DFT results

ZnGaAlSe₄ in #82 by r2SCAN → ε(0) 9.0
wurtzite zinc monoxide, interstitial molybdenum (Moᵢ) diffusion, q = +3, unpaired electrons: 3 by RPA+ on HSE06's orbitals (remark: In r2SCAN a form with the displaced host atom further from the guest, or the host further rearranged, lies up to 0.2 eV below the lowest compact form; this method missed its lab check) → ΔEm for migration in the (0 0 1) plane 1.25 eV
Sc₅BS₄ in #87 by r2SCAN → Fermi-level density of states 0.31 per eV per atom
Mg₂Ir₅AlB₂ in #127, (110) surface, top layer 2 Al, then MgIr₂ and, on the other side, top layer MgIr₂, then B by r2SCAN → average surface formation energy 2.28 J/m^2, average isotropic surface stress (positive = tensile) 2.1 N/m
Ba₄Sn₃O₁₀ in #139 by r2SCAN → effective mass of electrons 0.33 m₀
BaSr₃S₄ in #65, 300 K by r2SCAN+rVV10 → cubic-to-harmonic force ratio in percent at classical thermal displacements 18, four-phonon share of heat-carrying phonon scattering in per cent 7, tunnelling contribution as a percentage of thermal conductivity 2
BaCoIrO₆ in #149 by PET-OMat-S (machine-learned potential) → V/N 14.6 Å³/atom
Li₂SrNpF₈ in #5 by r2SCAN → net magnetization 0.22 T
HgGaAlS4 in I-4 by HSE06 → calculated E_gap 3.00 eV
Sr₂Cu₂ZrS₅ in #12, (010) surface, top layer Sr₂Cu₂ZrS₅, then Sr₂Cu₂ZrS₅ by r2SCAN → empty surface state depth below EC 0.15 eV, mean of the two principal surface stresses (tension positive) 0.1 N/m
CaPbZr₂O₆ in #26 by DD-r2SCANH with spin-orbit coupling → calculated E_gap 4.78 eV
CsRbGeSe₂S in #12 by r2SCAN+rVV10 → electric field gradient Vzz at Cs 4.66 ×10²¹ V/m², asymmetry parameter of the electric field gradient at Cs 0.41, unsigned quadrupole coupling constant (QCC) of Cs 0.387 MHz, highest-frequency Cs NQR line 0.081 MHz, electric field gradient Vzz at Rb 3.01 ×10²¹ V/m², asymmetry parameter of the electric field gradient at Rb 0.45
Na₃LiZnTeO₆ in #5 by r2SCAN → O 2p PDOS per atom integrated over occupied states 5.2, DOS-weighted average of E − E_VBM over occupied O 2p states -2.14 eV
Ti₃HgC₂ in #194 by r2SCAN → net magnetic moment μ 0.00 μ_B/atom
SrIr3Ga4 in P4/mmm by r2SCAN → bulk modulus B0 135 GPa
SrCuSn in P63/mmc by LDA → heat of formation -0.42 eV atom⁻¹
Sr4PtO6 in R-3c, (10-11) surface, ending in O over 2 Sr, from the bulk band edges by HSE06 → surface electron affinity χ -0.19 eV
ZnIn₂SnP₄ in #121, Cd_In defect, site fraction 1/8 by r2SCAN → lattice parameter along the a axis 5.749 angstrom, c 11.66 angstrom, average distance from the dopant site to its 4 nearest neighbors 2.550 angstrom, relative change in volume per atom -0.253 %
Li₄B₉S₉ in #2 by r2SCAN → distance to the convex hull 0.0 meV/atom, cohesive energy of the solid 4.80 eV atom⁻¹, theoretical density 1.78 g/cm3
LaAg₂BiS₄ in #10 by HSE06 with spin–orbit coupling → σ/τ in the direction of maximum conductivity at zero doping and T = 600 K 0.00034 ×10¹⁸ per Ω m s, σ/τ in the direction of maximum conductivity at zero doping and T = 900 K 0.024 ×10¹⁸ per Ω m s, undoped conductivity-to-relaxation-time ratio in the second most conductive principal direction at 600 K 0.00033 ×10¹⁸ per Ω m s, undoped conductivity-to-relaxation-time ratio in the second most conductive principal direction at 900 K 0.018 ×10¹⁸ per Ω m s, σ/τ (no doping, third principal direction, T = 600 K) 0.00014 ×10¹⁸ per Ω m s, σ/τ (no doping, third principal direction, T = 900 K) 0.0096 ×10¹⁸ per Ω m s
Sc2RhZn in Fm-3m by HSE06 (remark: without LO-TO splitting) → highest optical phonon frequency at Γ 251 cm-1
ScInTe₂ in #187, m/n superlattice, m = 4, n = 4 by PBEsol → heat of formation -0.76 eV atom⁻¹
Sr₃Pa₂MgP₆ in #12 by r2SCAN+rVV10 → hole eff. mass (b direction) 1.5 m₀, effective mass of holes at 15° to the a-axis 1.6 m₀, hole effective mass at 15° from the normal to the ab plane 4.1 m₀
2H delafossite copper(I) gallium oxide, uniaxial strain ∥ [0001]: +2% by MACE-MPA-0 (machine-learned potential) → energy difference ΔE with respect to the unstrained lattice 4.782 meV/atom, uniaxial stress σ (positive in tension) 6.669 GPa